r²SCAN+U run on Ag3FeO4 (space group I-42m) finished: resistivity times mean free path along worst axis = 32.5 ×10⁻¹⁶ Ω m², spin polarisation of current = 100 %
r²SCAN+rVV10 run on BaVP (space group P4/nmm) finished: resistivity times mean free path along worst axis = 254 ×10⁻¹⁶ Ω m²